{"formula": "CaSe", "sg": "#194", "xc": "DFT-HSE06", "total spin moment [μB per formula unit]": 0.00}
{"formula": "Y2TiNbGe2", "sg": "#115", "xc": "HISS", "remark": "other calculations of this phase find no net moment", "total spin moment [μB per formula unit]": 0.97}